{"formula": "Yb₂CuGe₆", "sg": "Amm2, No. 38", "xc": "r2SCAN meta-GGA", "unit-cell volume [Å³]": 349.4, "number of formula units Z": 2}
{"formula": "ordered Sr₀.₅Ca₀.₅AsP₂", "sg": "P1, No. 1", "xc": "PET-OMAD-S (machine-learned potential)", "unit-cell volume [Å³]": 174.5, "number of atoms in the cell": 8}
{"formula": "La₈As₅S₃", "sg": "R3̄m, No. 166", "xc": "DFT (PBEsol)", "cell volume (hexagonal axes) [Å³]": 1298, "number of atoms in the cell": 48, "volume per atom [Å³]": 27.04}
{"formula": "B2 NiAl", "sg": "Pm3̄m, No. 221", "xc": "r2SCAN meta-GGA", "unit cell volume [Å³]": 23.48, "number of formula units Z": 1, "volume per atom [Å³]": 11.74}
{"formula": "Nb₆PtAl", "sg": "Pm3̄, No. 200", "xc": "HSE12s", "cell volume (Z = 1) [Å³]": 136.8}
{"formula": "P₄S₃Br₂", "sg": "P2₁/m, No. 11", "xc": "r2SCAN+D4", "conventional cell volume (18 atoms) [Å³]": 501.7}
{"formula": "L12-ordered Fe₃Pt", "xc": "r2SCAN meta-GGA", "conventional cell volume [Å³]": 52.62, "number of atoms in the cell": 4}
{"formula": "CrWNi₁₀", "sg": "Cm, No. 8", "xc": "DFT (PBEsol)", "cell volume V [Å³]": 260.4, "number of atoms in the cell": 24}